DFT results

Crystal & Symmetry & Functional & Result \\
\hline
titanium aluminide & Pmma, No. 51 & r2SCAN & magnitude of C$_Q$(Al) 4.66 MHz; highest pure quadrupole resonance frequency of aluminum 1.32 MHz \\
K$_2$TiPo$_3$ & C2/c, No. 15 & r2SCAN+rVV10 & magnitude of C$_Q$(Ti) 6.35 MHz; highest pure quadrupole resonance frequency of titanium 1.36 MHz \\
CuGaI$_4$ & I-4, No. 82 & r2SCAN+rVV10 & magnitude of C$_Q$(Ga) 1.08 MHz; highest pure quadrupole resonance frequency of gallium 0.542 MHz; electric field gradient V$_{zz}$ at I 53.4 ×10²¹ V/m²; asymmetry parameter of the electric field gradient at I 0.61; magnitude of C$_Q$(I) 888 MHz; highest pure quadrupole resonance frequency of iodine 250 MHz \\
Cu$_3$VSeS$_3$ & R3m, No. 160 & r2SCAN & magnitude of C$_Q$(V) 0.845 MHz; highest pure quadrupole resonance frequency of vanadium 0.181 MHz; electric field gradient V$_{zz}$ at Se -2.34 ×10²¹ V/m²; asymmetry parameter of the electric field gradient at Se 0.00; electric field gradient V$_{zz}$ at S -2.35 ×10²¹ V/m²; asymmetry parameter of the electric field gradient at S 0.05 \\
Ti$_2$Ni$_3$PdAl$_2$ & P-4m2, No. 115 & r2SCAN & magnitude of C$_Q$(Pd) 2.87 MHz; highest pure quadrupole resonance frequency of palladium 0.861 MHz; electric field gradient V$_{zz}$ at Al -0.11 ×10²¹ V/m²; asymmetry parameter of the electric field gradient at Al 0.80; magnitude of C$_Q$(Al) 0.389 MHz; highest pure quadrupole resonance frequency of aluminum 0.106 MHz \\
SrCaO$_2$ & P4/mmm, No. 123 & r2SCAN & magnitude of C$_Q$(Ca) 0.078 MHz; highest pure quadrupole resonance frequency of calcium 0.017 MHz \\
Mg$_3$Ga$_2$ & R-3c, No. 167 & r2SCAN & magnitude of C$_Q$(Ga) 22.2 MHz; highest pure quadrupole resonance frequency of gallium 11.1 MHz \\
CsBiSnCl6 & P312 & r2SCAN+rVV10 & magnitude of C$_Q$(Bi) 0.539 MHz; highest pure quadrupole resonance frequency of bismuth 0.090 MHz; electric field gradient V$_{zz}$ at Sn 1.00 ×10²¹ V/m²; asymmetry parameter of the electric field gradient at Sn 0.00; electric field gradient V$_{zz}$ at Cl -6.97 ×10²¹ V/m²; asymmetry parameter of the electric field gradient at Cl 0.98 \\
KMgBO3 & P213 & r2SCAN & magnitude of C$_Q$(Mg) 0.419 MHz; highest pure quadrupole resonance frequency of magnesium 0.126 MHz; electric field gradient V$_{zz}$ at B 2.56 ×10²¹ V/m²; asymmetry parameter of the electric field gradient at B 0.00; magnitude of C$_Q$(B) 2.51 MHz; highest pure quadrupole resonance frequency of boron 1.26 MHz \\
Zr$_2$O & Pnnm, No. 58 & r2SCAN & magnitude of C$_Q$(O) 0.721 MHz; highest pure quadrupole resonance frequency of oxygen 0.193 MHz \\
Sc$_2$MgPd$_4$Al & P4/mmm, No. 123 & r2SCAN & magnitude of C$_Q$(Pd) 35.3 MHz; highest pure quadrupole resonance frequency of palladium 9.75 MHz; electric field gradient V$_{zz}$ at Al 0.11 ×10²¹ V/m²; asymmetry parameter of the electric field gradient at Al 0.00; magnitude of C$_Q$(Al) 0.395 MHz; highest pure quadrupole resonance frequency of aluminum 0.118 MHz \\
SrAlB$_3$O$_7$ & Cmme, No. 67 & r2SCAN & magnitude of C$_Q$(Al) 14.8 MHz; highest pure quadrupole resonance frequency of aluminum 4.28 MHz \\
SrInSi & C2/m & r2SCAN & magnitude of C$_Q$(In) 142 MHz; highest pure quadrupole resonance frequency of indium 23.7 MHz; electric field gradient V$_{zz}$ at Si -2.99 ×10²¹ V/m²; asymmetry parameter of the electric field gradient at Si 0.19 \\
CaPdSi & Pnma, No. 62 & r2SCAN & magnitude of C$_Q$(Pd) 103 MHz; highest pure quadrupole resonance frequency of palladium 29.7 MHz; electric field gradient V$_{zz}$ at Si 2.08 ×10²¹ V/m²; asymmetry parameter of the electric field gradient at Si 0.17 \\
NiVTe2 & Cmce & r2SCAN+rVV10 & magnitude of C$_Q$(V) 2.96 MHz; highest pure quadrupole resonance frequency of vanadium 0.628 MHz \\
TcIBr$_3$ & Cc, No. 9 & r2SCAN+rVV10 & magnitude of C$_Q$(I) 822 MHz; highest pure quadrupole resonance frequency of iodine 243 MHz \\
MnAl$_2$TeO$_8$ & Cmmm, No. 65 & r2SCAN+U & magnitude of C$_Q$(Al) 7.09 MHz; highest pure quadrupole resonance frequency of aluminum 2.04 MHz; electric field gradient V$_{zz}$ at Te 3.79 ×10²¹ V/m²; asymmetry parameter of the electric field gradient at Te 0.75 \\
ScZrV$_2$Sb$_2$ & I4mm, No. 107 & r2SCAN & magnitude of C$_Q$(Zr) 21.2 MHz; highest pure quadrupole resonance frequency of zirconium 6.37 MHz; electric field gradient V$_{zz}$ at V -1.05 ×10²¹ V/m²; asymmetry parameter of the electric field gradient at V 0.16; magnitude of C$_Q$(V) 1.32 MHz; highest pure quadrupole resonance frequency of vanadium 0.282 MHz \\
calcium manganite & P6$_3$22, No. 182 & r2SCAN+U & magnitude of C$_Q$(Mn) 16.0 MHz; highest pure quadrupole resonance frequency of manganese 4.79 MHz; electric field gradient V$_{zz}$ at O -7.69 ×10²¹ V/m²; asymmetry parameter of the electric field gradient at O 0.00; magnitude of C$_Q$(O) 4.76 MHz; highest pure quadrupole resonance frequency of oxygen 1.43 MHz \\
C$_{16}$H$_{14}$Cl$_2$N$_2$O$_2$ & P-1, No. 2 & r2SCAN+rVV10 & magnitude of C$_Q$(N) 3.91 MHz; highest pure quadrupole resonance frequency of nitrogen 3.58 MHz; electric field gradient V$_{zz}$ at Cl 35.0 ×10²¹ V/m²; asymmetry parameter of the electric field gradient at Cl 0.07; magnitude of C$_Q$(Cl) 69.1 MHz; highest pure quadrupole resonance frequency of chlorine 34.6 MHz \\
C$_{16}$H$_{14}$OS & Pc, No. 7 & r2SCAN+rVV10 & magnitude of C$_Q$(S) 29.4 MHz; highest pure quadrupole resonance frequency of sulfur 16.2 MHz \\
TiPd$_2$Pt$_3$ & Cmmm, No. 65 & r2SCAN & magnitude of C$_Q$(Pd) 72.6 MHz; highest pure quadrupole resonance frequency of palladium 21.8 MHz \\
Zr$_6$CoPd$_2$ & P-62m, No. 189 & r2SCAN & magnitude of C$_Q$(Pd) 101 MHz; highest pure quadrupole resonance frequency of palladium 30.2 MHz \\
Sc$_2$Pt$_2$Zn & Immm, No. 71 & r2SCAN & magnitude of C$_Q$(Zn) 32.9 MHz; highest pure quadrupole resonance frequency of zinc 9.30 MHz \\
SrPd$_2$Ag$_{10}$ & Fmmm, No. 69 & r2SCAN & magnitude of C$_Q$(Pd) 88.4 MHz; highest pure quadrupole resonance frequency of palladium 23.9 MHz \\
Cs2KLiTe2 & Ibam & r2SCAN+rVV10 & magnitude of C$_Q$(K) 3.13 MHz; highest pure quadrupole resonance frequency of potassium 1.62 MHz; electric field gradient V$_{zz}$ at Li -0.033 ×10²¹ V/m²; asymmetry parameter of the electric field gradient at Li 0.19; magnitude of C$_Q$(Li) 0.032 MHz; highest pure quadrupole resonance frequency of lithium 0.016 MHz \\
HgNpVI$_6$ & P312, No. 149 & r2SCAN+U+rVV10 & magnitude of C$_Q$(I) 353 MHz; highest pure quadrupole resonance frequency of iodine 104 MHz \\
ZrPdIn & P63/mmc & r2SCAN & magnitude of C$_Q$(Pd) 97.1 MHz; highest pure quadrupole resonance frequency of palladium 29.1 MHz; electric field gradient V$_{zz}$ at In 12.7 ×10²¹ V/m²; asymmetry parameter of the electric field gradient at In 0.00; magnitude of C$_Q$(In) 237 MHz; highest pure quadrupole resonance frequency of indium 39.6 MHz \\
CuVP2S6 & P1 & r2SCAN+rVV10 & magnitude of C$_Q$(V) 9.39 MHz; highest pure quadrupole resonance frequency of vanadium 1.94 MHz \\
C$_7$H$_8$CuIN$_2$O & P-1, No. 2 & r2SCAN+rVV10 & magnitude of C$_Q$(O) 12.7 MHz; highest pure quadrupole resonance frequency of oxygen 3.52 MHz; electric field gradient V$_{zz}$ at I -19.4 ×10²¹ V/m²; asymmetry parameter of the electric field gradient at I 0.98; magnitude of C$_Q$(I) 322 MHz; highest pure quadrupole resonance frequency of iodine 85.5 MHz \\
YbCuBi & P6$_3$/mmc, No. 194 & r2SCAN & magnitude of C$_Q$(Bi) 198 MHz; highest pure quadrupole resonance frequency of bismuth 33.1 MHz \\
CsRb$_2$HgH$_5$ & I4/mcm, No. 140 & r2SCAN & magnitude of C$_Q$(Rb) 8.78 MHz; highest pure quadrupole resonance frequency of rubidium 4.42 MHz \\